Calculated properties

Task: estimate the r2SCAN+rVV10 and r2SCAN result for BaBiCuSe3 in P21/m, monoclinic.
Answer: Froehlich coupling parameter of the electron polaron 1.35, binding energy of the electron polaron 28 meV, Fröhlich polaron coupling constant for holes 3.19, hole polaron stabilization energy 67 meV and average energy of the polar longitudinal-optic modes 20 meV

Q: What does r2SCAN+rVV10 give for Mg2InBi in P4/mmm?
A: The Fermi-level DOS projected onto In 5s orbitals (per eV per In atom) is 0.070, the Fermi-level DOS projected onto In 5p orbitals (per eV per In atom) is 0.44, the Fermi-level DOS projected onto Bi 6s orbitals (per eV per Bi atom) is 0.040 and the Fermi-level DOS projected onto Bi 6p orbitals (per eV per Bi atom) is 0.24.

Task: estimate the r2SCAN result for Y3Ru in Cmcm.
Answer: elastic tensor component C11 96.8 GPa, elastic tensor component C12 43.9 GPa, elastic tensor component C13 48.6 GPa, elastic tensor component C22 69.2 GPa, elastic tensor component C23 29.2 GPa and elastic tensor component C33 91.2 GPa

Q: What does r2SCAN give for AuCrS4 in P2/m, monoclinic (absolute temperature 600 K)?
A: The frequency at which the normalised accumulated lattice thermal conductivity for 100 nm crystallites reaches 50% is 87 cm-1 and the frequency at which the normalised accumulated lattice thermal conductivity for 100 nm crystallites reaches 90% is 167 cm-1.

Q: What does HSE06 give for CoAuO2 in P63/mmc, hexagonal?
A: The theoretical VBM–CBM gap is 1.5 eV.

Task: estimate the PBEsol result for PtPdSn in C2/m, monoclinic.
Answer: mean atomic volume 17 Å³/atom

Q: What does r2SCAN with HSE06 band edges give for the V_Si defect in AgCuHgSiSe4 in I-4, tetragonal (at the allowed chemical potentials that minimize its formation energy) (remark: further charges may be stable)?
A: The formation energy with the Fermi level at midgap is 2.34 eV.

Task: estimate the r2SCAN with HSE06 band edges result for interstitial H in BiTa7O19 in P-6c2 (in the growth that favours it most).
Answer: formation energy with the Fermi level at midgap 0.10 eV

Task: estimate the r2SCAN+rVV10 result for ε-GaSe (0001) covered by tetragonal Bi2OS2 (001).
Answer: ideal work of separation 0.26 J/m2, minimum distance across the interface d_min 3.63 Å and interface dipole 0.07 eV

Q: What does r2SCAN+D4 give for ZrAsTe in Immm?
A: The bulk modulus B is 71 GPa.

Q: What does r2SCAN give for ScPd8Te2 in Immm, orthorhombic?
A: The DOS at EF with SOC is 0.59 per eV per atom.

Q: What does HSE06 give for Rb3KI8 in Cm, monoclinic?
A: The theoretical smallest direct gap is 1.742 eV.

Q: What does r2SCAN give for CeHTe in P-6m2, hexagonal?
A: The valence-band hole effective mass within the ab plane is 32 m_e and the effective hole mass along the crystallographic c axis is 8.2 m_e.

Task: estimate the r2SCAN+U result for Ni2(AsO4)Cl in I41/amd, tetragonal.
Answer: E_form -1.2 eV/atom

Q: What does r2SCAN+U give for CaCrF5 in C2/c, monoclinic (absolute temperature 300 K)?
A: The κph is 3.0 W m-1 K-1, the lattice thermal conductivity without isotope scattering is 3.0 W m-1 K-1, the lattice thermal conductivity κL for 100 nm grains is 2.7 W m-1 K-1, the phonon thermal diffusivity Dph is 1.2 mm²/s, the constant-volume heat capacity is 2.43 MJ/(m³ K) and the specific-heat-weighted anharmonic phonon linewidth in percent of frequency is 5.3.

Task: estimate the r2SCAN+rVV10 result for Ac4Bi2N2S in C2/m, monoclinic.
Answer: colour parameter L* 64, a* coordinate in CIELAB color space -1, CIE 1976 b* coordinate -4 and metric chroma C*ab 4

Q: What does r2SCAN give for FeRh4Zn2Ga in P4/mmm, tetragonal?
A: The Fermi-level DOS projected onto Fe 3d orbitals (per eV per Fe atom) is 0.27, the Fermi-level DOS projected onto Rh 4d orbitals (per eV per Rh atom) is 0.46, the Fermi-level DOS projected onto Zn 3d orbitals (per eV per Zn atom) is 0.012, the Fermi-level DOS projected onto Ga 4s orbitals (per eV per Ga atom) is 0.028 and the Fermi-level DOS projected onto Ga 4p orbitals (per eV per Ga atom) is 0.12.

Task: estimate the r2SCAN result for Na2H4Te2O7 in P-1, triclinic.
Answer: E_form -1.3 eV/atom

Q: What does r2SCAN+rVV10 with HSE06 band edges give for the V_Rb defect in Rb2Se2 in P-62m, hexagonal (on the 3g position, fractional coordinates 0.65, 0, 0.5) (remark: further charges may be stable)?
A: The N_unpaired (q = 0) is 1 and the N_unpaired (q = -1) is 0.00.

Task: estimate the r2SCAN result for La6CoIrSn2 in C2/m.
Answer: Im ε_inter at ħω = 0.5 eV 45, Im ε_inter at ħω = 0.75 eV 21, Im ε_inter at ħω = 1 eV 18, Im ε_inter at ħω = 1.25 eV 24, Im ε_inter at ħω = 1.5 eV 23 and Im ε_inter at ħω = 2 eV 19

Q: What does r2SCAN+rVV10 give for HfPSe in P4/nmm, tetragonal?
A: The Im ε_inter at ħω = 0.5 eV is 13, the Im ε_inter at ħω = 0.75 eV is 7.2, the Im ε_inter at ħω = 1 eV is 6.9, the Im ε_inter at ħω = 1.25 eV is 8.9, the Im ε_inter at ħω = 1.5 eV is 9.4 and the Im ε_inter at ħω = 2 eV is 6.6.

Task: estimate the r2SCAN result for CaRu2O6 in Pnma, orthorhombic.
Answer: mean atomic volume 12 Å³/atom

Task: estimate the r2SCAN+rVV10 result for Tb6FeSb2 in P-62m, hexagonal.
Answer: plasma frequency 2.02 eV, Fermi-surface rms average of vF 2.39 ×10⁵ m/s, electrical resistivity times electron MFP 31.5 ×10⁻¹⁶ Ω m², minimum plasma frequency 1.92 eV, plasma frequency along the direction where it is highest 2.22 eV and ρ × λ (best axis) 25.5 ×10⁻¹⁶ Ω m²

Task: estimate the r2SCAN result for MgZrPd2Ga2 in P-3m1, trigonal.
Answer: Im ε_inter at ħω = 3 eV 11 and Im ε_inter at ħω = 5 eV 7.6

Q: What does r2SCAN give for LaIr2SnP in P4/nmm?
A: The plasma frequency is 3.45 eV, the Fermi-surface rms average of vF is 5.00 ×10⁵ m/s, the electrical resistivity times electron MFP is 21.5 ×10⁻¹⁶ Ω m², the minimum plasma frequency is 2.38 eV, the plasma frequency along the direction where it is highest is 3.88 eV and the ρ × λ (best axis) is 17.4 ×10⁻¹⁶ Ω m².

Task: estimate the r2SCAN result for YPd2Sn2 in I4/mmm, tetragonal.
Answer: DOS at EF with SOC 0.49 per eV per atom

Task: estimate the PBEsol result for a freestanding sheet of bismuth tellurochloride (remark: doubtful).
Answer: VBM depth below vacuum 5.9 eV

Task: estimate the r2SCAN+SOC result for TiRhCuSn (110) in F-43m, cubic (film 4.4 angstroms in thickness).
Answer: work function Φ 4.4 eV

Task: estimate the r2SCAN result for lithium tantalate in Pnma, orthorhombic.
Answer: magnitude of the Ta quadrupole coupling constant 3006 MHz and frequency of the uppermost Ta NQR line 592 MHz

Task: estimate the r2SCAN result for Na2Nb3F9 in C2/m, monoclinic.
Answer: mean atomic volume 15 Å³/atom

Task: estimate the HSE06 result for potassium hexabromotellurate in I4/m, tetragonal.
Answer: ρ_calc 3.544 g cm⁻³, average distance from each atom to its closest neighbor 2.872 Å, lattice constant a 7.585 Å, unit cell dimension c 11.16 Å and mean distance between the potassium site and the 12 closest atoms 3.862 Å

Q: What does r2SCAN give for ScMnPt2 in Pmmm, orthorhombic?
A: The average partial charge on scandium by Bader partitioning is 1.68 e, the average partial charge on manganese by Bader partitioning is 0.94 e and the average partial charge on platinum by Bader partitioning is -1.31 e.